First-principles data

According to r²SCAN, the Rh-Pd-Pt compound Rh2Pd3Pt2 (No. 12) has an absolute local spin moment on Rh including SOC of 1.13 μB, an absolute local spin moment on Pd including SOC of 0.40 μB, an absolute local spin moment on Pt including SOC of 0.44 μB and a net μ_spin (SOC) of 4.20 μB per formula unit. At the r²SCAN level, U4FeGa12 (Im-3m) shows an absolute local spin moment on U including SOC of 2.12 μB and an absolute local spin moment on Fe including SOC of 2.37 μB. At the r2SCAN+U level, CaCrO2I (C2/m) shows an absolute local spin moment on Cr including SOC of 2.31 μB. At the r2SCAN+U+rVV10 level, Rb3Mn2SnCl9 (P-3m1) shows an absolute local spin moment on Mn including SOC of 4.44 μB. At the r2SCAN+U+rVV10 level, KMnInI4 (P21/m) shows an absolute local spin moment on Mn including SOC of 4.49 μB. According to r²SCAN, the W-Co-Rh compound W2CoRh (No. 123) has an absolute local spin moment on Co including SOC of 1.43 μB. At the r2SCAN+rVV10 level, AuSb2Xe2F12 (No. 2) shows an absolute local spin moment on Au including SOC of 0.48 μB. According to r2SCAN+U, UPu2F8 (uranium plutonium fluoride) (No. 12) has an absolute local spin moment on U including SOC of 2.38 μB, an absolute local spin moment on Pu including SOC of 4.62 μB and a net μ_spin (SOC) of 13.64 μB per formula unit. At the r²SCAN level, TaFeRuGe (tantalum iron ruthenium germanide) (No. 216) shows an absolute local spin moment on Fe including SOC of 1.98 μB. According to r²SCAN, Pb4GdSb3O13 (No. 160) has an absolute local spin moment on Gd including SOC of 6.81 μB and a net μ_spin (SOC) of 6.97 μB per formula unit. According to r²SCAN, ZnIrAsO6 (P-31c) has an absolute local spin moment on Ir including SOC of 0.65 μB. According to r²SCAN, the Nb-W-Mn compound Nb2WMn (No. 123) has an absolute local spin moment on Nb including SOC of 0.54 μB and an absolute local spin moment on Mn including SOC of 2.77 μB. According to r2SCAN+U+rVV10, RbPbFeBr5 (rubidium lead iron bromide) (No. 15) has an absolute local spin moment on Fe including SOC of 3.56 μB. According to r²SCAN, the Ta-Fe-Ni-Ir compound TaFeNiIr (No. 47) has an absolute local spin moment on Ta including SOC of 0.33 μB, an absolute local spin moment on Fe including SOC of 2.35 μB and a net μ_spin (SOC) of 1.87 μB per formula unit. According to r²SCAN, Fe3AuN (iron gold nitride) (No. 221) has an absolute local spin moment on Fe including SOC of 2.58 μB and a net μ_spin (SOC) of 8.17 μB per formula unit. According to r²SCAN, SrAgHg2F8 (strontium silver mercury fluoride) (No. 119) has an absolute local spin moment on Ag including SOC of 0.50 μB and a net μ_spin (SOC) of 0.92 μB per formula unit.